Compound, Space group, Functional, Result
ZnMoHf2, "P4/mmm, tetragonal", r²SCAN, ε′(633 nm) 4.1; imaginary dielectric function ε_2(633 nm) 18
Ga3RhSc4, "P4/mmm, tetragonal", r²SCAN, shear modulus G 38.8 GPa; tensile modulus 103 GPa; Poisson's ratio (μ) 0.32; theoretical density 5.63 g/cm^3; bulk modulus −V(∂P/∂V) 95.5 GPa; universal anisotropy index A^U 2.9